Computed values

According to GGA-PBEsol, tetragonal InNi₂Ti (P4/mmm) has a unit-cell volume of 56.37 Å³ and a number of atoms in the cell of 4. According to HSE, orthorhombic ZnAg₂Pt₆ (Fmmm) has a unit cell volume (Z = 4) of 555.4 Å³.